First-principles data

| Compound | Symmetry | Functional | Result |
|---|---|---|---|
| AgBr₈K₃Mn₂ | P-3m1 | r2SCAN+U+rVV10 | hole effective mass in the ab plane 1.3 m0; c-axis hole mass mh,c 22 m0 |
| Cl₆KOsRb | P312 | r2SCAN+rVV10 | hole effective mass in the ab plane 21 m0 |
| BeHgO₂ | I-42d | DFT (r2SCAN) | hole effective mass in the ab plane 1.5 m0; c-axis hole mass mh,c 12 m0 |
| Cl₆KNaOs | P312 | r2SCAN+rVV10 | hole effective mass in the ab plane 11 m0 |
| AlAs₃Cs₆ | P2₁/m | r2SCAN+rVV10 | effective mass of holes at 3° to the c-axis 1.3 m0; mh* along b 1.9 m0; hole effective mass at 3° from the normal to the bc plane 2.7 m0 |
| BaO₄Sb₂ | C2/m | r2SCAN+rVV10 | mh* along b 0.60 m0; hole effective mass at 8° from the a axis 4.8 m0; m* of holes at 8° from the normal to (001) 21 m0 |
| Ti2TeS6 | C2/m | r2SCAN+rVV10 | m* of holes at 23° from the normal to (001) 0.43 m0; mh* along b 0.57 m0; effective hole mass mh parallel to [10−1] 2.5 m0 |
| O₆SrTeTi | P-31c | DFT (r2SCAN) | hole effective mass in the ab plane 5.0 m0; c-axis hole mass mh,c 6.7 m0 |
| C₃Fe₂O₉ | R3 | r2SCAN+U | c-axis hole mass mh,c 22 m0 |
| trilithium tantalate (Li₃TaO₄) | P2/c | DFT (r2SCAN) | hole effective mass at 4° from the normal to the bc plane 1.4 m0; effective mass of holes at 4° to the c-axis 4.2 m0; mh* along b 8.8 m0 |
| Cl₆CrFr₂Li | P-3m1 | r2SCAN+U+rVV10 | hole effective mass in the ab plane 8.5 m0; c-axis hole mass mh,c 7.4 m0 |
| F₅NaRh | C2/c | DFT (r2SCAN) | c-axis hole mass mh,c 3.2 m0 |
| CaZn₂(AsO₄)₂·4H₂O | Pc | DFT (r2SCAN) | c-axis hole mass mh,c 12 m0; mh* along b 46 m0 |
| K2ScHCl6 | C2/m | r2SCAN+rVV10 | m* of holes at 9° from the normal to (001) 0.66 m0; hole effective mass at 9° from the a axis 1.6 m0 |
| C14H17ClN2 | P-1 | r2SCAN+rVV10 | hole effective mass at 3° from the a axis 5.5 m0; mh* (4° from b) 8.2 m0 |
| LaPS₄ | P2₁/m | r2SCAN+rVV10 | effective mass of holes at an angle of 17° to [10−1] 0.95 m0; effective mass of holes at an angle of 18° to [101] 1.5 m0; mh* along b 3.1 m0 |